Simulation summary

Compound, Space group, Method, Result
MgTe, "R-3m, No. 166", PBEsol+D3(BJ), "volume of the conventional unit cell (hexagonal axes, 12 atoms) 359.8 Å³"
BaCO3, "P63/mmc, No. 194", PBE, volume of the conventional unit cell (10 atoms) 152.1 Å³; volume per atom 15.21 Å³